DFT results

crystal	space group	theory	result
fcc Pt	-	DFT (PBE)	unit-cell volume 62.76 Å³; number of atoms in the cell 4
ScAu5	P4/mmm	r2SCAN-L	unit-cell volume (Z = 1) 111.5 Å³
monoclinic InAl3N3Sb	Pm	HSE06 hybrid DFT	unit-cell volume 128.7 Å³; number of atoms in the cell 8; volume per atom 16.09 Å³
YNiHgSi2	I-4m2	r2SCAN meta-GGA	unit-cell volume 172.7 Å³; number of formula units Z 2; volume per atom 17.27 Å³
orthorhombic CdTiO3 (cadmium titanium oxide)	Cmc21	r2SCAN meta-GGA	unit-cell volume (Z = 4) 230.5 Å³; volume per atom 11.52 Å³
rhombohedral MgS2 (magnesium sulfide)	R-3m	revPBE+D3(BJ)	unit-cell volume (hexagonal axes, 9 atoms) 180.4 Å³; volume per atom 20.05 Å³
monoclinic C2MgN2S2	P21/c	MACE-MPA-0+D3(BJ) (machine-learned potential)	unit-cell volume 235.4 Å³; number of formula units Z 2; volume per atom 16.81 Å³
NiAl2In	P2/m	DFT (PBE)	unit-cell volume 135.6 Å³; number of formula units Z 2
tetragonal WNb2MoO10 (tungsten niobium molybdenum oxide)	P-4m2	LAK	unit-cell volume 202.3 Å³; number of formula units Z 1
In5Sb3Te3	Pmm2	GAM	unit-cell volume (11 atoms) 443.2 Å³
triclinic LiMnV(PO4)3	P-1	r2SCAN+U	unit-cell volume 438.5 Å³; number of atoms in the cell 36
trigonal CaGeCO	P3m1	r2SCAN meta-GGA	unit-cell volume (Z = 1) 68.32 Å³; volume per atom 17.08 Å³
tetragonal NbCo2B2 (niobium cobalt boride)	I4/mmm	PET-OMat-S (machine-learned potential)	unit-cell volume (Z = 2) 97.13 Å³; volume per atom 9.713 Å³
Ge3C	P63mc	PET-OMAD-S (machine-learned potential)	unit-cell volume (Z = 2) 135.2 Å³
BSeF	Amm2	r2SCAN+rVV10	unit-cell volume (Z = 2) 115.0 Å³; volume per atom 19.17 Å³
YAlCO	P63mc	AM05	unit-cell volume 106.0 Å³; number of formula units Z 2
orthorhombic TiGeSi	F222	PET-OMat-S (machine-learned potential)	unit-cell volume (Z = 8) 363.9 Å³
orthorhombic Ta3N5 (tantalum nitride)	Cmcm	PET-OMat-S (machine-learned potential)	unit-cell volume 416.5 Å³; number of formula units Z 4; volume per atom 13.02 Å³
OsSe2	Pa-3	DFT (PBEsol)	unit-cell volume (12 atoms) 209.9 Å³
AlB2-type ScB2	-	DFT-LDA	unit-cell volume 28.74 Å³; number of atoms in the cell 3; volume per atom 9.581 Å³
trigonal SnSbTe2I	P321	r2SCAN+rVV10	unit-cell volume (Z = 14) 2525 Å³
cubic intermetallic TaCo2Cu	Fm-3m	MACE-MPA-0 (machine-learned potential)	unit-cell volume (16 atoms) 203.7 Å³
hexagonal Hf4TlGaN2 (hafnium thallium gallium nitride)	P-6m2	r2SCAN meta-GGA	unit-cell volume (8 atoms) 128.5 Å³
monoclinic Cs2MnO3 (cesium manganese oxide)	C2/m	r2SCAN+U	unit-cell volume 534.0 Å³; number of atoms in the cell 24
hexagonal Fe6InGaB (iron indium gallium boride)	P-6	PET-OMat-S (machine-learned potential)	unit-cell volume (9 atoms) 112.1 Å³
Cu9Nb10F60	I4/m	r2SCAN+U	unit-cell volume 3850 Å³; number of formula units Z 2
tetragonal intermetallic CuGaAl4	I41/amd	r2SCAN meta-GGA	unit-cell volume (Z = 4) 409.0 Å³; volume per atom 17.04 Å³
PdRu3GeSi3	Pm	DFT (PBEsol)	unit-cell volume 110.7 Å³; number of atoms in the cell 8
orthorhombic Rb2CuCl4 (rubidium copper chloride)	Cmce	r2SCAN0	unit-cell volume 801.4 Å³; number of atoms in the cell 28
orthorhombic intermetallic CsTl	Fddd	r2SCAN meta-GGA	unit-cell volume 4677 Å³; number of atoms in the cell 96
monoclinic intermetallic Eu2ZnCu3Ga4	Cm	PET-OMat-S (machine-learned potential)	unit-cell volume 749.6 Å³; number of atoms in the cell 40
triclinic C16H12Cl3FeN2O2	P-1	r2SCAN+rVV10	unit-cell volume (Z = 2) 788.4 Å³